AlB3O6 [C2/c] was studied in r2SCAN+rVV10, where its magnetic moment equals 0.00 μB/formula unit.
Within r²SCAN, Hf3WFe8 [R3m] is found to have a magnetic moment of 16.31 μB/formula unit.
Ti3VFe4Sb4 [P-43m] was studied in r²SCAN, where its magnetic moment equals 2.96 μB/formula unit.
Within PBE, Fe21Pb2Ge6 [Fm-3m] (remark: another spin order may be lower) is found to have a magnetic moment of 48.7 μB/formula unit.